DFT results

With r²SCAN+rVV10, we obtain for anti-PbCl2-type Cs₂S an isochoric heat capacity (50 K) of 47.7 J/(mol K), an isochoric heat capacity (100 K) of 64.5 J/(mol K), an isochoric heat capacity (200 K) of 71.7 J/(mol K), an isochoric heat capacity (298 K) of 73.5 J/(mol K), an isochoric heat capacity (600 K) of 74.4 J/(mol K) and an isochoric heat capacity (1000 K) of 74.7 J/(mol K).
Calculations on BiSc₃S₆ in P2₁/m with r2SCAN yield an isochoric heat capacity (50 K) of 50 J/(mol K), an isochoric heat capacity (100 K) of 130 J/(mol K), an isochoric heat capacity (200 K) of 205 J/(mol K), an isochoric heat capacity (298 K) of 227 J/(mol K), an isochoric heat capacity (600 K) of 244 J/(mol K) and an isochoric heat capacity (1000 K) of 247 J/(mol K).
Calculations on AuIrS₂ in P6₃/mmc with r2SCAN yield an isochoric heat capacity (50 K) of 25.6 J/(mol K), an isochoric heat capacity (100 K) of 47.2 J/(mol K), an isochoric heat capacity (200 K) of 75.2 J/(mol K), an isochoric heat capacity (298 K) of 86.8 J/(mol K), an isochoric heat capacity (600 K) of 96.0 J/(mol K) and an isochoric heat capacity (1000 K) of 98.4 J/(mol K).
Calculations on ordered Mg₂Ge₀.₅Si₀.₅ in R3̄m with r2SCAN yield an isochoric heat capacity (50 K) of 11.1 J/(mol K), an isochoric heat capacity (100 K) of 37.2 J/(mol K), an isochoric heat capacity (200 K) of 60.9 J/(mol K), an isochoric heat capacity (298 K) of 68.1 J/(mol K), an isochoric heat capacity (600 K) of 73.2 J/(mol K) and an isochoric heat capacity (1000 K) of 74.1 J/(mol K).
With r²SCAN+rVV10, we obtain for WMoTe₃Se in P3m1 an isochoric heat capacity (50 K) of 44.4 J/(mol K), an isochoric heat capacity (100 K) of 96.6 J/(mol K), an isochoric heat capacity (200 K) of 132.0 J/(mol K), an isochoric heat capacity (298 K) of 141.0 J/(mol K), an isochoric heat capacity (600 K) of 147.6 J/(mol K) and an isochoric heat capacity (1000 K) of 148.8 J/(mol K).
Calculations on MgPt3O6 in Cmmm with r2SCAN yield an isochoric heat capacity (50 K) of 24 J/(mol K), an isochoric heat capacity (100 K) of 67 J/(mol K), an isochoric heat capacity (200 K) of 136 J/(mol K), an isochoric heat capacity (298 K) of 179 J/(mol K), an isochoric heat capacity (600 K) of 227 J/(mol K) and an isochoric heat capacity (1000 K) of 241 J/(mol K).
With r2SCAN, we obtain for Pd₂₅Ge₉ in P3̄ an isochoric heat capacity (50 K) of 316 J/(mol K), an isochoric heat capacity (100 K) of 609 J/(mol K), an isochoric heat capacity (200 K) of 775 J/(mol K), an isochoric heat capacity (298 K) of 813 J/(mol K), an isochoric heat capacity (600 K) of 840 J/(mol K) and an isochoric heat capacity (1000 K) of 843 J/(mol K).
Calculations on ScAlTeO₆ in P3̄1c with r2SCAN yield an isochoric heat capacity (50 K) of 10.8 J/(mol K), an isochoric heat capacity (100 K) of 44.1 J/(mol K), an isochoric heat capacity (200 K) of 111.6 J/(mol K), an isochoric heat capacity (298 K) of 154.8 J/(mol K), an isochoric heat capacity (600 K) of 202.5 J/(mol K) and an isochoric heat capacity (1000 K) of 216.0 J/(mol K).
Calculations on Sr₂Zr₃O₈ in C2/m with r2SCAN yield an isochoric heat capacity (50 K) of 42 J/(mol K), an isochoric heat capacity (100 K) of 109 J/(mol K), an isochoric heat capacity (200 K) of 207 J/(mol K), an isochoric heat capacity (298 K) of 257 J/(mol K), an isochoric heat capacity (600 K) of 304 J/(mol K) and an isochoric heat capacity (1000 K) of 317 J/(mol K).
With r2SCAN, we obtain for hexagonal Li₃P in P6₃/mmc an isochoric heat capacity (50 K) of 8.0 J/(mol K), an isochoric heat capacity (100 K) of 32.4 J/(mol K), an isochoric heat capacity (200 K) of 67.2 J/(mol K), an isochoric heat capacity (298 K) of 82.4 J/(mol K), an isochoric heat capacity (600 K) of 94.8 J/(mol K) and an isochoric heat capacity (1000 K) of 98.0 J/(mol K).
With r2SCAN, we obtain for RbZnBe₃F₉ in P6̄c2 an isochoric heat capacity (50 K) of 62 J/(mol K), an isochoric heat capacity (100 K) of 129 J/(mol K), an isochoric heat capacity (200 K) of 213 J/(mol K), an isochoric heat capacity (298 K) of 260 J/(mol K), an isochoric heat capacity (600 K) of 318 J/(mol K) and an isochoric heat capacity (1000 K) of 337 J/(mol K).
Calculations on tetragonal inverse spinel Mg₂SnO₄ with r2SCAN yield an isochoric heat capacity (50 K) of 9.8 J/(mol K), an isochoric heat capacity (100 K) of 37.8 J/(mol K), an isochoric heat capacity (200 K) of 96.6 J/(mol K), an isochoric heat capacity (298 K) of 128.8 J/(mol K), an isochoric heat capacity (600 K) of 161.0 J/(mol K) and an isochoric heat capacity (1000 K) of 169.4 J/(mol K).
With r²SCAN+rVV10, we obtain for MgCd₂ZnSe₄ in I4̄ an isochoric heat capacity (50 K) of 75.2 J/(mol K), an isochoric heat capacity (100 K) of 135.2 J/(mol K), an isochoric heat capacity (200 K) of 177.6 J/(mol K), an isochoric heat capacity (298 K) of 188.8 J/(mol K), an isochoric heat capacity (600 K) of 196.8 J/(mol K) and an isochoric heat capacity (1000 K) of 198.4 J/(mol K).
Calculations on BaGa2B2O7 in Cmcm with r2SCAN yield an isochoric heat capacity (50 K) of 38 J/(mol K), an isochoric heat capacity (100 K) of 89 J/(mol K), an isochoric heat capacity (200 K) of 155 J/(mol K), an isochoric heat capacity (298 K) of 197 J/(mol K), an isochoric heat capacity (600 K) of 257 J/(mol K) and an isochoric heat capacity (1000 K) of 281 J/(mol K).
Calculations on ordered In₀.₅Al₀.₅Sb in I4̄2d with r²SCAN+rVV10 yield an isochoric heat capacity (50 K) of 19.0 J/(mol K), an isochoric heat capacity (100 K) of 32.8 J/(mol K), an isochoric heat capacity (200 K) of 43.6 J/(mol K), an isochoric heat capacity (298 K) of 46.8 J/(mol K), an isochoric heat capacity (600 K) of 49.0 J/(mol K) and an isochoric heat capacity (1000 K) of 49.6 J/(mol K).
With r²SCAN+U, we obtain for Ba₃MnSb₂O₉ in P3̄m1 an isochoric heat capacity (50 K) of 63 J/(mol K), an isochoric heat capacity (100 K) of 158 J/(mol K), an isochoric heat capacity (200 K) of 262 J/(mol K), an isochoric heat capacity (298 K) of 309 J/(mol K), an isochoric heat capacity (600 K) of 356 J/(mol K) and an isochoric heat capacity (1000 K) of 368 J/(mol K).
Calculations on Sr₃US₆ in R3̄c with r²SCAN+rVV10 yield an isochoric heat capacity (50 K) of 78 J/(mol K), an isochoric heat capacity (100 K) of 158 J/(mol K), an isochoric heat capacity (200 K) of 216 J/(mol K), an isochoric heat capacity (298 K) of 233 J/(mol K), an isochoric heat capacity (600 K) of 245 J/(mol K) and an isochoric heat capacity (1000 K) of 248 J/(mol K).
Calculations on Mg₃MnN₄ in Pmn2₁ with r2SCAN yield an isochoric heat capacity (50 K) of 11.2 J/(mol K), an isochoric heat capacity (100 K) of 44.8 J/(mol K), an isochoric heat capacity (200 K) of 105.6 J/(mol K), an isochoric heat capacity (298 K) of 142.4 J/(mol K), an isochoric heat capacity (600 K) of 181.6 J/(mol K) and an isochoric heat capacity (1000 K) of 192.8 J/(mol K).
With r²SCAN+rVV10, we obtain for AlBS₃ in Cmc2₁ an isochoric heat capacity (50 K) of 9.0 J/(mol K), an isochoric heat capacity (100 K) of 35.5 J/(mol K), an isochoric heat capacity (200 K) of 77.0 J/(mol K), an isochoric heat capacity (298 K) of 97.0 J/(mol K), an isochoric heat capacity (600 K) of 116.5 J/(mol K) and an isochoric heat capacity (1000 K) of 121.5 J/(mol K).
Calculations on Sn₂OF₂ in C2/m with r²SCAN+rVV10 yield an isochoric heat capacity (50 K) of 38.0 J/(mol K), an isochoric heat capacity (100 K) of 70.5 J/(mol K), an isochoric heat capacity (200 K) of 99.5 J/(mol K), an isochoric heat capacity (298 K) of 111.0 J/(mol K), an isochoric heat capacity (600 K) of 120.5 J/(mol K) and an isochoric heat capacity (1000 K) of 123.0 J/(mol K).
Calculations on Mo₂Si₄O₇(PO₄)₄ in P1̄ with r²SCAN+U yield an isochoric heat capacity (50 K) of 79 J/(mol K), an isochoric heat capacity (100 K) of 201 J/(mol K), an isochoric heat capacity (200 K) of 389 J/(mol K), an isochoric heat capacity (298 K) of 508 J/(mol K), an isochoric heat capacity (600 K) of 693 J/(mol K) and an isochoric heat capacity (1000 K) of 769 J/(mol K).
Calculations on FeI₂ in C2/m with r²SCAN+U+rVV10 yield an isochoric heat capacity (50 K) of 40.8 J/(mol K), an isochoric heat capacity (100 K) of 62.1 J/(mol K), an isochoric heat capacity (200 K) of 71.1 J/(mol K), an isochoric heat capacity (298 K) of 73.2 J/(mol K), an isochoric heat capacity (600 K) of 74.4 J/(mol K) and an isochoric heat capacity (1000 K) of 74.7 J/(mol K). When FeI2 (P-3m1) is measured, the heat capacity is 20.12 cal/(mol K) (298 K).
With r2SCAN, we obtain for Cu₆SnO₈ in Fm3̄m an isochoric heat capacity (50 K) of 42 J/(mol K), an isochoric heat capacity (100 K) of 116 J/(mol K), an isochoric heat capacity (200 K) of 226 J/(mol K), an isochoric heat capacity (298 K) of 288 J/(mol K), an isochoric heat capacity (600 K) of 348 J/(mol K) and an isochoric heat capacity (1000 K) of 364 J/(mol K).
Calculations on quadruple perovskite ErCu₃Fe₄O₁₂ with r²SCAN+U yield an isochoric heat capacity (50 K) of 48 J/(mol K), an isochoric heat capacity (100 K) of 142 J/(mol K), an isochoric heat capacity (200 K) of 296 J/(mol K), an isochoric heat capacity (298 K) of 380 J/(mol K), an isochoric heat capacity (600 K) of 462 J/(mol K) and an isochoric heat capacity (1000 K) of 486 J/(mol K).